Computed values

1. Sc5Co4Ni4Si2 (space group I41/a), (100) surface: RPBE adsorption energy of whole N2 in RPBE -1.23 eV